cubic O3Re (Pm-3m, no. 221), 10 GPa; GGA-PBEsol; a: 3.722 Å; volumetric mass density: 7.541 g/cm³; average nearest-neighbour interatomic distance: 1.861 Å; minimum first-shell coordination distance d_min of Re: 1.861 Å; distance from Re to its farthest first-shell neighbor: 1.861 Å; volume strain ε_V: -3.507 %; vs experiment: O3Re (Pm-3m) at ambient pressure: density 7.4 g/cm³; O3Re (simple cubic, Pm-3m) at ambient pressure: a = 3.734 Å